{"compound": "triclinic Sc2VO5", "space_group": "P1", "method": "r²SCAN+U", "cell volume [Å³]": 440.8, "number of formula units Z": 5}
{"compound": "trigonal Hf3S3Se2Te", "space_group": "P3m1", "method": "r²SCAN+rVV10", "cell volume [Å³]": 221.4, "number of formula units Z": 1}